DFT results

MoIn2SbO8 (space group Cmmm, #65); SevenNet-0 (machine-learned potential) (remark: not the ground state); unit cell volume: 304.6 Å³; number of atoms in the cell: 24; volume per atom: 12.69 Å³
CdMnTe2 (space group P-4m2); MACE-MPA-0 (machine-learned potential); unit cell volume: 139.3 Å³; number of atoms in the cell: 4
ZrIrZnIn (space group F-43m); MACE-MPA-0 (machine-learned potential); unit cell volume: 281.5 Å³; number of formula units Z: 4
MnFe5Ge3 (space group P-31m, #162); r2SCAN; unit cell volume (Z = 2): 226.4 Å³
Ti3Co3Si2Ge (space group P-6, #174); PET-OMat-S (machine-learned potential); unit cell volume: 118.9 Å³; number of atoms in the cell: 9; volume per atom: 13.22 Å³
AlN (space group R3m, #160); PET-OMAD-S (machine-learned potential); unit cell volume (hexagonal axes): 314.6 Å³; number of atoms in the cell: 30
Ba3As2Si2 (space group Immm, #71); PBEsol; unit cell volume: 406.6 Å³; number of formula units Z: 2; volume per atom: 29.04 Å³
VSiF7 (space group C2/c); r2SCAN+U+rVV10; unit cell volume: 434.2 Å³; number of atoms in the cell: 36
Sc3Ir2Ga4 (space group C2/m); r2SCAN; unit cell volume (18 atoms): 306.4 Å³
Pb2Bi2HgTe5 (space group P-3m1, #164); r2SCAN; unit cell volume (Z = 1): 362.5 Å³
Ba12Pt5Au (space group C2/m, #12); r2SCAN+rVV10; unit cell volume (36 atoms): 1624 Å³; volume per atom: 45.12 Å³
Cu2InGaS4 (space group I-4); PET-MAD-S 1.6 (machine-learned potential); unit cell volume: 318.6 Å³; number of formula units Z: 2
CsNaHf2Ta32Bi4 (space group P4mm); r2SCAN+rVV10; unit cell volume: 807.6 Å³; number of formula units Z: 1
Al3PAsBi (space group Imm2, #44); MACE-MPA-0 (machine-learned potential); unit cell volume (Z = 2): 299.8 Å³; volume per atom: 24.98 Å³
Cu2In (space group C2/c, #15); HSE06; unit cell volume: 183.4 Å³; number of atoms in the cell: 12
YScF6 (space group Fm-3m, #225); r2SCAN+D3(BJ)-ATM; unit cell volume (Z = 4): 586.9 Å³